Pt3PdFe3 (#146) was studied in PBEsol, where its unit cell volume (hexagonal axes, Z = 3) equals 287.2 Å³. CaCo4Sn12 (Im-3) was studied in r²SCAN, where its unit cell volume equals 775.9 Å³ and its number of formula units Z equals 2. K3MoO4 (#2) was studied in r2SCAN+U, where its unit cell volume (16 atoms) equals 276.6 Å³ and its volume per atom equals 17.29 Å³. Nb3Bi (#223) was studied in r²SCAN, where its unit cell volume (Z = 2) equals 153.4 Å³. Na2BaSrSb2 (#115) was studied in HSE06, where its unit cell volume equals 235.0 Å³, its number of atoms in the cell equals 6 and its volume per atom equals 39.16 Å³. Within PBE, Ti2MoCo (#10) is found to have a unit cell volume (Z = 1) of 58.10 Å³ and a volume per atom of 14.53 Å³. Within rSCAN, SrCaAuBi (#216) is found to have a unit cell volume of 473.3 Å³ and a number of atoms in the cell of 16. Sn3Si (Imm2) was studied in PBEsol, where its unit cell volume equals 487.5 Å³ and its number of atoms in the cell equals 16.